First-principles data

GdAl(BO3)2 (Ibam), temperature: 300 | Boltzmann equation in r2SCAN | mean width of the phonons, as a share of their frequency, in r2SCAN at 300 K 1.7 % | share of the lattice thermal conductivity that is tunnelling between modes at 300 K by the Boltzmann equation in r2SCAN 6.45 %